{"compound": "LaRhGe3", "space_group": "I4mm", "method": "r²SCAN", "cell volume [Å³]": 198.8, "number of atoms in the cell": 10}
{"compound": "Zr3TiO8", "space_group": "Amm2", "method": "SevenNet-0 (machine-learned potential)", "unit-cell volume [Å³]": 273.3, "number of formula units Z": 2}
{"compound": "TlSn2Te3", "space_group": "P-3m1", "method": "r2SCAN+rVV10", "volume of the unit cell [Å³]": 192.8, "number of formula units Z": 1}
{"compound": "Sc3Se2O2", "space_group": "C2/m", "method": "r²SCAN", "cell volume [Å³]": 232.8, "number of formula units Z": 2}
{"compound": "ScIn2YN4", "space_group": "P3m1, #156", "method": "LDA", "unit cell volume (8 atoms) [Å³]": 121.3}
{"compound": "CaHf2S4", "space_group": "C2/m, #12", "method": "r²SCAN", "volume of the unit cell [Å³]": 300.0, "number of atoms in the cell": 14}
{"compound": "ScV2O6", "space_group": "C2/m, #12", "method": "r2SCAN+U", "unit cell volume [Å³]": 389.9, "number of atoms in the cell": 36, "volume per atom [Å³]": 10.83}
{"compound": "YTiZr2", "space_group": "P3m1", "method": "PET-OMAD-S (machine-learned potential)", "unit cell volume (12 atoms) [Å³]": 271.8}
{"compound": "wurtzite lithium bromide", "space_group": "P6_3mc, #186", "method": "SevenNet-0+D3(BJ) (machine-learned potential)", "unit cell volume (4 atoms) [Å³]": 97.43}
{"compound": "IGZO", "space_group": "R3m, #160", "method": "r²SCAN", "cell volume (hexagonal axes, Z = 3) [Å³]": 246.2}
{"compound": "Ca2N", "space_group": "R-3m", "method": "PBE", "volume of the conventional unit cell (hexagonal axes) [Å³]": 217.2, "number of atoms in the cell": 9}
{"compound": "NbWS4", "space_group": "Cm, #8", "method": "PBE+D3(BJ)", "unit cell volume [Å³]": 213.2, "number of atoms in the cell": 12}